First-principles data

Cu9 Ni1 Pt2 (P-3m1, No. 164) by PBEsol -> volume of the conventional unit cell 143.2 Å³, number of formula units Z 1, volume per atom 11.94 Å³
YScN2 (C2/m) by PET-MAD-S 1.6 (machine-learned potential) -> volume of the conventional unit cell (24 atoms) 313.5 Å³, volume per atom 13.06 Å³
Cl6 Cs2 K1 Np1 (R-3m, No. 166) by r²SCAN+rVV10 -> volume of the conventional unit cell (hexagonal axes, 30 atoms) 1076 Å³
Ge9 Si7 (P3m1, No. 156) by GFN1-xTB (tight binding) -> volume of the conventional unit cell 371.3 Å³, number of atoms in the cell 16
Ac1 Mo1 O3 (Pnma, No. 62) by r²SCAN+U -> volume of the conventional unit cell 281.4 Å³, number of atoms in the cell 20
hexagonal iron monogermanide (P6/mmm, No. 191) by r²SCAN+rVV10 -> volume of the conventional unit cell 87.44 Å³, number of formula units Z 3
Co1 Fe1 Ge1 V1 (F-43m, No. 216) by PBE -> volume of the conventional unit cell 191.2 Å³, number of formula units Z 4
Ga3Al2Sb5 (C2) by r2SCAN -> volume of the conventional unit cell 581.9 Å³, number of formula units Z 2
Co6 Fe3 Pr2 Si9 (I4/mmm, No. 139) by r2SCAN -> volume of the conventional unit cell 1031 Å³, number of atoms in the cell 80, volume per atom 12.89 Å³
MnNiCl4 (P4/nbm) by vdW-DF2 -> volume of the conventional unit cell 258.4 Å³, number of formula units Z 2
Eu2ZnGe2OS6 (P-421m) by vdW-DF2 -> volume of the conventional unit cell 586.6 Å³, number of formula units Z 2
As8 In7 Os1 S32 (C2, No. 5) by r2SCAN -> volume of the conventional unit cell (Z = 2) 2522 Å³, volume per atom 26.27 Å³
laurite (ruthenium(IV) sulfide) by PBE -> volume of the conventional unit cell 180.2 Å³, number of formula units Z 4
Bi2 Ga4 Ge1 Te1 (I-42m, No. 121) by r²SCAN+rVV10 -> volume of the conventional unit cell (16 atoms) 460.6 Å³
Ir4 Pt1 (I4/m, No. 87) by PET-OMat-S (machine-learned potential) -> volume of the conventional unit cell 147.1 Å³, number of formula units Z 2
Li2 Ni2 O6 Ti1 Zn1 (C2/m, No. 12) by r2SCAN -> volume of the conventional unit cell 214.1 Å³, number of atoms in the cell 24, volume per atom 8.920 Å³
Mg1 O4 Sn3 (Amm2, No. 38) by r²SCAN+rVV10 -> volume of the conventional unit cell 273.2 Å³, number of atoms in the cell 16
CrSbF4 (Pmn21) by r²SCAN+U -> volume of the conventional unit cell 203.2 Å³, number of formula units Z 2
Ba1 Ca1 O6 Zr2 (P4/mmm, No. 123) by rigid-ion Morse (force field) -> volume of the conventional unit cell 143.9 Å³, number of atoms in the cell 10, volume per atom 14.39 Å³
LaCaPtAl (R3m) by PBEsol -> volume of the conventional unit cell (hexagonal axes, 12 atoms) 352.2 Å³
C2 Ge1 V4 Zn1 (P-6m2, No. 187) by PET-OMAD-S (machine-learned potential) -> volume of the conventional unit cell 92.34 Å³, number of atoms in the cell 8
Pb1 Se3 Te1 Zn3 (Pm, No. 6) by HISS -> volume of the conventional unit cell 215.2 Å³, number of atoms in the cell 8
CsRbCl2 (P4/mmm) by PET-OMAD-S (machine-learned potential) -> volume of the conventional unit cell 153.0 Å³, number of formula units Z 1
Cu1 Nd3 S7 Sn1 (P63, No. 173) by HSE06 -> volume of the conventional unit cell (24 atoms) 544.6 Å³, volume per atom 22.69 Å³